Simulation summary

When cubic Cs3AlF6 is calculated with r²SCAN, the magnetic moment is 0.00 μB per atom. When TiSiS4 [I-4] is calculated with r²SCAN+D4, the magnetic moment is 0.00 μB per atom. We ran r²SCAN on CrTiN2 [No. 141] and found that its magnetic moment is 0.56 μB per atom. When LiTi2N3 [No. 12] is calculated with r²SCAN, the magnetic moment is 0.00 μB per atom. When AlWO3F3 [No. 146] is calculated with r²SCAN, the magnetic moment is 0.00 μB per atom. When ScTeCl [P42/mmc] is calculated with r²SCAN+rVV10, the magnetic moment is 0.00 μB per atom. When NaTaH6 [No. 187] is calculated with GGA-PBE, the magnetic moment is 0.00 μB per atom. We ran r²SCAN+rVV10 on Hg3ZrSe2Cl6 [No. 14] and found that its magnetic moment is 0.00 μB per atom.